First-principles data

When TlTaO3F2 (Cc, monoclinic) is calculated with HSE06 hybrid DFT, the theoretical lowest direct bandgap is 2.91 eV, the theoretical density is 8.19 g/cc and the E_hull (compound itself excluded from the hull) is 115 meV per atom.